DFT results

Q: What does r2SCAN+U give for Ca3MgFe2(CO3)6 in P-1?
A: The gap slope with pressure is -18.8 meV/GPa, the calculated gap slope with log volume is 1.79 eV, the log moment slope with log volume is 0.02 and the hydrostatic bulk modulus is 95.2 GPa.